Calculations on Zr<sub>4</sub>PdGa (I422) with DFT (r2SCAN) yield a R(450 nm) of 55 %, a R(550 nm) of 55 %, a R(633 nm) of 59 % and a R(650 nm) of 61 %.